Calculated properties

Q: What does PET-OMAD-S (machine-learned potential) give for Mg₂HfTiN₄ (space group No. 1)?
A: The V/N is 10 Å³/atom.

Task: estimate the DFT (r2SCAN) result for Hf4CuP (space group P4/mcc).
Answer: L* value 79, CIELAB red-green coordinate a* -1, b* (CIELAB color) 2 and chroma in the CIE L*a*b* colour space 2

Q: What does DFT (PBEsol) give for a neutral Ta vacancy in HfTaFe₄ (space group No. 216) (supercell size: 24 atoms, reference: pure elements)?
A: The ΔE_f is 2.9 eV.

Task: estimate the DFT (r2SCAN) result for Sr₂Ga₂Si (space group No. 12).
Answer: calculated energy band gap 0.0 eV